formula & symmetry & method & result \\
\hline
LiPbP3O9 & P-1 & r²SCAN+rVV10 & unit cell volume (28 atoms) 346.9 Å³ \\
YSc3InN5 & I4mm & GGA-PBEsol & unit cell volume 242.9 Å³; number of atoms in the cell 20; volume per atom 12.15 Å³ \\
Al2 C1 Ce2 Ru2 & C2/m, No. 12 & SevenNet-0 (machine-learned potential) & unit cell volume 264.5 Å³; number of atoms in the cell 14 \\
O4 Pt1 Si1 & I4$_{1}$md, No. 109 & GGA-PBEsol & unit cell volume (24 atoms) 224.3 Å³; volume per atom 9.347 Å³ \\
NiIn$_{2}$S$_{4}$ (nickel thioindate) & I$\bar{4}$, No. 82 & GGA-PBEsol & unit cell volume 313.0 Å³; number of atoms in the cell 14 \\
CaMgInZn4 & I-4m2 & r²SCAN & unit cell volume 267.5 Å³; number of formula units Z 2 \\
BaRh2Zn2 & I4/mmm & r²SCAN & unit cell volume (10 atoms) 203.2 Å³ \\
Cd1 Hg1 Se3 Zn1 & P3m1, No. 156 & Stillinger-Weber (force field) & unit cell volume 156.2 Å³; number of atoms in the cell 6 \\
Pb1 Se2 Zn1 & R$\bar{3}$m, No. 166 & SevenNet-0 (machine-learned potential) & unit cell volume (hexagonal axes, Z = 3) 291.7 Å³ \\
As2 Ca1 Cd2 & P$\bar{3}$m1, No. 164 & PBEsol+D3 & unit cell volume 114.5 Å³; number of atoms in the cell 5 \\
ZnTe (zinc telluride) & P6$_{4}$22, No. 181 & r²SCAN & unit cell volume (Z = 3) 155.3 Å³; volume per atom 25.88 Å³ \\
F4 In1 Li1 & I4$_{1}$/a, No. 88 & r²SCAN & unit cell volume 262.1 Å³; number of formula units Z 4 \\
SnTe (stannous telluride) & R3m, No. 160 & MS1 & unit cell volume (hexagonal axes) 189.9 Å³; number of formula units Z 3 \\
Al1 N8 Sc7 & C2/m, No. 12 & GGA-PBEsol & unit cell volume 347.6 Å³; number of formula units Z 2 \\
Ag2 S3 & Fdd2, No. 43 & r²SCAN+D3(BJ)-ATM & unit cell volume 906.0 Å³; number of atoms in the cell 40; volume per atom 22.65 Å³ \\
Ge2 Hf1 Ti1 V2 & I4mm, No. 107 & r²SCAN & unit cell volume (12 atoms) 188.9 Å³ \\
As1 H2 P1 Si2 & Pm, No. 6 & r²SCAN & unit cell volume 118.3 Å³; number of formula units Z 1 \\
Nb1 O5 Ta1 & P4/nmm, No. 129 & MACE-MPA-0 (machine-learned potential) & unit cell volume 205.5 Å³; number of formula units Z 2; volume per atom 14.68 Å³ \\
ZnSc2O4 & Fd-3m & SevenNet-l3i5 (machine-learned potential) & unit cell volume (Z = 8) 682.8 Å³ \\
ZnSiN2 & P-6m2 & rev-vdW-DF2 & unit cell volume 48.25 Å³; number of formula units Z 1 \\
Ge1 Pb2 Sn1 & P3m1, No. 156 & r²SCAN & unit cell volume (8 atoms) 281.9 Å³ \\
Cs3AgPb4 & Pmmn & r²SCAN & unit cell volume (16 atoms) 738.4 Å³ \\
Be1 Br4 Li4 Te1 & P3m1, No. 156 & r²SCAN & unit cell volume 244.2 Å³; number of formula units Z 1; volume per atom 24.42 Å³ \\
C1 Si4 & I4$_{1}$/amd, No. 141 & HSEsol & unit cell volume (20 atoms) 309.7 Å³ \\